First-principles data

AcRu2Si2 [I4/mmm, No. 139] by DFT (r2SCAN) => unit cell volume (10 atoms) 190.0 Å³
BaSnNbN3 [P21/c, No. 14] by DFT (r2SCAN) => unit cell volume (24 atoms) 469.7 Å³, volume per atom 19.57 Å³
Ti2O [Pnnm, No. 58] by SCAN+rVV10 => unit cell volume 72.24 Å³, number of formula units Z 2, volume per atom 12.04 Å³
Y4CuIn [P21/m, No. 11] by DFT (r2SCAN) => unit cell volume (12 atoms) 324.2 Å³
LiSrP [Pnma, No. 62] by DFT (r2SCAN) => unit cell volume 260.3 Å³, number of formula units Z 4
Sr3SnS4 [Pm-3m, No. 221] by MN15 => unit cell volume 215.2 Å³, number of atoms in the cell 8
VNb3C2N2 [P3m1, No. 156] by vdW-DF3-opt2 => unit cell volume (8 atoms) 84.71 Å³, volume per atom 10.59 Å³
Ca2MgNAs [P4/mmm, No. 123] by hybrid DFT (HSE06) => unit cell volume (5 atoms) 95.94 Å³
Ca2Ir2Al [Immm, No. 71] by DFT (r2SCAN) => unit cell volume 204.9 Å³, number of atoms in the cell 10, volume per atom 20.49 Å³
RaAu2Br6 [Immm] by hybrid DFT (HSE06) (remark: doubtful: it relaxed to a cell whose proportions differ from the given one's by over 8%) => unit cell volume 608.4 Å³, number of atoms in the cell 18
MgZnSi [F-43m, No. 216] by AM05 => unit cell volume (Z = 4) 210.5 Å³, volume per atom 17.54 Å³
CsLu3O5 [Pnma, No. 62] by r2SCANh => unit cell volume 594.4 Å³, number of formula units Z 4
Sr4PCl5 [Immm, No. 71] by DFT (r2SCAN) => unit cell volume 609.6 Å³, number of atoms in the cell 20, volume per atom 30.48 Å³
Cs2AgNbSe4 [Fddd, No. 70] by DFT (r2SCAN) => unit cell volume (64 atoms) 2296 Å³
LaScAl2N4 [R-3m, No. 166] by DFT (PBEsol) => unit cell volume (hexagonal axes, Z = 3) 267.4 Å³
MoRu5 [P-62m, No. 189] by optB88-vdW => unit cell volume 85.52 Å³, number of atoms in the cell 6
TaNbTe5 [Pm, No. 6] by DFT (PBE) => unit cell volume 253.1 Å³, number of formula units Z 1
AlGa3Sb4 [P-43m] by PET-OMat-S (machine-learned potential) => unit cell volume 240.6 Å³, number of atoms in the cell 8, volume per atom 30.08 Å³
ordered CaS0.5Se0.5 [P4/mmm, No. 123] by OFR2 => unit cell volume 95.51 Å³, number of atoms in the cell 4, volume per atom 23.88 Å³
LiAlGeTe4 [I-4] by DFT (r2SCAN) => unit cell volume 459.9 Å³, number of atoms in the cell 14, volume per atom 32.85 Å³
YZrCo4 [F-43m] by DFT (PBEsol) => unit cell volume 328.1 Å³, number of formula units Z 4
Cs2KMnCl6 [I4/mmm, No. 139] by r2SCAN+U+rVV10 => unit cell volume (20 atoms) 602.4 Å³
Sc3CdGa2 [P4/mmm, No. 123] by GAM => unit cell volume 121.0 Å³, number of formula units Z 1, volume per atom 20.17 Å³
TaV4W [F-43m] by hybrid DFT (HSE06) => unit cell volume 343.2 Å³, number of atoms in the cell 24
PtGa2 [P4/mmm, No. 123] by DFT (LDA) => unit cell volume 48.92 Å³, number of atoms in the cell 3, volume per atom 16.31 Å³
h-YInO3 by DFT (LDA) => unit cell volume (30 atoms) 404.7 Å³
Ba2AuCu [R3m, No. 160] by SevenNet-0 (machine-learned potential) => unit cell volume (hexagonal axes, 12 atoms) 480.6 Å³
Zr6C5Sb2 [P-3m1, No. 164] by DFT (r2SCAN) => unit cell volume 219.8 Å³, number of formula units Z 1
Co4AgIr [P4/mmm, No. 123] by DFT (r2SCAN) => unit cell volume 76.27 Å³, number of formula units Z 1, volume per atom 12.71 Å³
Ta2Ni3Rh [Amm2, No. 38] by MACE-MPA-0 (machine-learned potential) => unit cell volume 166.8 Å³, number of formula units Z 2
YPtSi2 [Cmcm, No. 63] by DFT (PBEsol) => unit cell volume 284.6 Å³, number of formula units Z 4
RbKSeS [P3m1, No. 156] by WC => unit cell volume 133.9 Å³, number of formula units Z 1